First-principles data

With r2SCAN with HSE06 band edges, we obtain for the point defect Li_Ca in tricalcium phosphate (Ca3(PO4)2) (space group R-3m) (Wyckoff position 6c at (0, 0, 0.2)) (remark: further charges may be stable) a transition level above valence band (0/-1) of 1.31 eV and a transition level below conduction band (0/-1) of 6.17 eV.
With r2SCAN meta-GGA, we obtain for the (10-11) surface of CrSn6Ge6Te13 (space group R3) a surface energy of 0.22 J/m2.
With HSE06 + spin-orbit coupling, we obtain for valence-band holes in ScInSe2 (space group R3m) a highest power factor over relaxation time (300 K) of 2.6 ×10¹⁰ W/(m K² s), a highest power factor over relaxation time (600 K) of 6.8 ×10¹⁰ W/(m K² s) and a highest power factor over relaxation time (900 K) of 12 ×10¹⁰ W/(m K² s).
Calculations on C7H13N3O3 (space group P21) with r2SCAN+rVV10 yield a bulk over shear modulus of 2.18, a longitudinal sound speed of 4.09 km/s, a transverse sound speed of 2.18 km/s, a mean sound speed of 2.44 km/s, a Debye temperature of 358 K and a minimum lattice thermal conductivity of 1.1 W/(m K).